First-principles data

| compound | symmetry | functional | result |
|---|---|---|---|
| trigonal SrMg2I6 | P-31m, No. 162 | DFT-r2SCAN | conventional cell volume (Z = 1) 350.0 Å³; volume per atom 38.89 Å³ |
| cubic IrSn2 | Fm-3m, No. 225 | PET-MAD-S 1.6 (machine-learned potential) | conventional cell volume 258.8 Å³; number of formula units Z 4 |
| TiMoSi4 | Amm2 | DFT-PBEsol | volume of the unit cell 165.9 Å³; number of formula units Z 2; volume per atom 13.83 Å³ |
| orthorhombic InTi2F8 | Immm, No. 71 | r2SCAN+U | unit cell volume 367.6 Å³; number of atoms in the cell 22 |
| rhombohedral Li2NbBiO6 | R3, No. 146 | DFT-PBE | volume of the conventional unit cell (hexagonal axes, Z = 3) 375.1 Å³ |
| monoclinic Na2MgSnSSe3 | Cm, No. 8 | MS0 | unit cell volume 460.8 Å³; number of atoms in the cell 16; volume per atom 28.80 Å³ |
| cubic thallium tantalum selenide (Tl3TaSe4) | I-43m, No. 217 | r2SCAN+rVV10 | unit cell volume 488.0 Å³; number of atoms in the cell 16 |
| GdN | Fm-3m | DFT-PBEsol | conventional cell volume (8 atoms) 119.4 Å³ |
| cubic Eu3GaO | Pm-3m, No. 221 | DFT-r2SCAN | volume of the unit cell (5 atoms) 121.0 Å³ |
| Hg3Sc7N6 | P-3m1 | DFT-r2SCAN | unit-cell volume 224.0 Å³; number of atoms in the cell 16 |
| Heusler TaNi2Al | - | DFT-r2SCAN | unit cell volume 209.1 Å³; number of atoms in the cell 16 |
| rhombohedral MgSc4Ag2Zn | R-3m, No. 166 | optB86b-vdW | unit cell volume (hexagonal axes) 479.6 Å³; number of formula units Z 3 |
| monoclinic ScSb2S4I | P21/m, No. 11 | r2SCAN+rVV10 | unit cell volume 420.2 Å³; number of formula units Z 2 |
| tetragonal Pb3MgSnS5 | I4mm, No. 107 | DFT (LDA) | cell volume V 462.8 Å³; number of formula units Z 2 |
| orthorhombic calcium titanium trioxide (CaTiO3) | Cmcm, No. 63 | SevenNet-l3i5 (machine-learned potential) | conventional cell volume 459.8 Å³; number of formula units Z 8; volume per atom 11.50 Å³ |
| orthorhombic bismuth orthophosphate (BiPO4) | C2221, No. 20 | DFT-r2SCAN | cell volume V (Z = 4) 341.3 Å³ |
| In4Te3 | Pnnm | DFT-PBEsol | unit cell volume (Z = 4) 871.6 Å³; volume per atom 31.13 Å³ |
| double perovskite Ba2CoMoO6 | - | DFT-PBEsol | conventional cell volume (40 atoms) 512.9 Å³ |
| monoclinic Li2SO4·H2O | P21, No. 4 | r2SCAN+rVV10 | unit cell volume (20 atoms) 197.8 Å³; volume per atom 9.890 Å³ |
| rock salt germanium(II) telluride | - | DFT-PBEsol | volume of the unit cell 205.5 Å³; number of atoms in the cell 8; volume per atom 25.69 Å³ |
| ScInSe2 | R-3m | DFT-PBEsol | volume of the conventional unit cell (hexagonal axes) 290.7 Å³; number of atoms in the cell 12 |
| monoclinic Mg2HgSe3 | Cc, No. 9 | DFT-PBEsol | unit-cell volume 647.3 Å³; number of formula units Z 4; volume per atom 26.97 Å³ |
| ScHfRhZn | P4mm | DFT-r2SCAN | volume of the unit cell 70.27 Å³; number of atoms in the cell 4 |
| triclinic Ba20As11 | P-1, No. 2 | r2SCAN+rVV10 | unit cell volume 1300 Å³; number of atoms in the cell 31 |
| CsYTi2O6 | P4/mmm | DFT-PBE | volume of the conventional unit cell (Z = 1) 124.5 Å³ |
| trigonal Al3C | P3, No. 143 | DFT-r2SCAN | unit cell volume 819.6 Å³; number of atoms in the cell 60 |
| cubic Mg6Cu16Si7 | Fm-3m, No. 225 | DFT-PBEsol | unit cell volume (Z = 4) 1544 Å³ |
| rhombohedral Sb2Te2S | R3m, No. 160 | RPBE+D3 | unit-cell volume (hexagonal axes) 447.8 Å³; number of atoms in the cell 15 |
| tetragonal Cr6Co16Si7 | I4/mmm, No. 139 | DFT-PBE | conventional cell volume 665.3 Å³; number of formula units Z 2 |
| orthorhombic SrSmAl3O7 | Cmm2, No. 35 | DFT-r2SCAN | unit cell volume (48 atoms) 631.2 Å³ |
| K2AuBi | Cmcm | DFT-r2SCAN | volume of the unit cell 567.0 Å³; number of formula units Z 4 |
| triclinic AgGaP2SeS5 | P1, No. 1 | HSE06+D3 | volume of the conventional unit cell (10 atoms) 213.2 Å³; volume per atom 21.32 Å³ |